DFT results

MACE-MPA-0 (machine-learned potential) predicts that Na6TeSeH2 in Fm-3m has a cell volume V of 808.9 Å³, a number of atoms in the cell of 40 and a volume per atom of 20.22 Å³.
PET-OMat-S (machine-learned potential) gives Zn4CdS5 in R3m a cell volume V (hexagonal axes) of 639.6 Å³ and a number of formula units Z of 3.
DFT-PBEsol gives HgCd4S4Se in Cm a cell volume V (20 atoms) of 509.4 Å³.
B3LYP predicts that PbCaK2Br6 in Fm-3m has a cell volume V of 1647 Å³ and a number of formula units Z of 4.